Compound, Symmetry, Theory, Result
AgAl, #164, PET-OMAD-S (machine-learned potential), unit cell volume 65.06 Å³; number of atoms in the cell 4; volume per atom 16.27 Å³
CuSn2, #225, PET-MAD-S 1.6 (machine-learned potential), unit cell volume 269.5 Å³; number of atoms in the cell 12; volume per atom 22.46 Å³
W3MoS4Te4, #156, rev-vdW-DF2, unit cell volume 256.5 Å³; number of atoms in the cell 12
MgCdHgZnS4, #82, PBEsol, unit cell volume 365.4 Å³; number of formula units Z 2
Pt2NiSn, #123, SevenNet-l3i5 (machine-learned potential), unit cell volume 62.66 Å³; number of formula units Z 1
HgBe3S4, Cm, PBE, unit cell volume 276.3 Å³; number of formula units Z 2
Cu2InAl3, Fmm2, PBEsol, unit cell volume (24 atoms) 374.7 Å³; volume per atom 15.61 Å³
TaMoW2Co8, #156, r2SCAN, unit cell volume 142.3 Å³; number of formula units Z 1